Calculated properties

Crystal; Case; Method; Remark; Substitution energy [eV]
zinc-blende beryllium sulphide; silicon incorporated on the beryllium sublattice, 1 of 27 replaced; r²SCAN+rVV10; doubtful: it includes the strain energy of another functional's geometry; 5.29